Calculated properties

Crystal	Symmetry	Functional	Remark	Result
La2Co2Ga2C	C2/m	DFT-r2SCAN	-	La 5d orbital occupancy per atom 2.1; DOS-weighted average of E − E<sub>F</sub> over occupied La 5d states -2.53 eV; La 4f orbital occupancy per atom 0.2; DOS-weighted average of E − E<sub>F</sub> over occupied La 4f states -1.92 eV; Co 3d orbital occupancy per atom 7.8; DOS-weighted average of E − E<sub>F</sub> over occupied Co 3d states -2.24 eV
cubic TiW (111) [bcc (111)] on a hexagonal BN (0001) substrate	-	r2SCAN+rVV10 with HSE06 band edges	this method failed a lab check: a barrier's change between two metals on one substrate	electron injection barrier 1.22 eV; hole injection barrier 4.29 eV